DFT results

| formula | symmetry | method | remark | result |
|---|---|---|---|---|
| Cs2U3Ge2O13 | R-3m | r²SCAN+U | the magnetic order is undecided | magnetic moment 2.0 μB/formula unit |
| RhZn3Sb3 | P21/m | r²SCAN+rVV10 | - | total magnetic moment 0.00 μB per formula unit |
| Sr2Cd3I10 | C2/m | HSE06+D3 | - | total magnetic moment 0.00 μB per formula unit |
| defect chalcopyrite cadmium gallium telluride | - | r²SCAN+rVV10 | - | magnetic moment per formula unit 0.00 μB |
| LiFe2F6 | P42nm | r²SCAN+U | - | magnetic moment per formula unit 0.00 μB |
| LiVO2 | I4_1/amd | r²SCAN+U | - | total spin moment 0.00 μB per formula unit |
| nickel orthotellurate (Ni3TeO6) | R3 | DFT-r2SCAN | other calculations of this phase find no net moment | magnetic moment 2.0 μB/formula unit |
| TiMn4In | F-43m | DFT-HSE06 | doubtful; another spin order may be lower | magnetic moment 13.94 μB per formula unit |
| MgMnOTe | Pm | DFT-PBE | - | magnetic moment 0.19 μB per formula unit |
| Rb2CuP3S9 | P1 | DFT-r2SCAN | - | total spin moment 0.00 μB/formula unit |
| CuGa3O5 | P-3m1 | DFT-r2SCAN | - | total magnetic moment 0.00 μB per formula unit |
| BaYO2 | R-3m | r²SCAN+rVV10 | - | magnetic moment per formula unit 0.00 μB |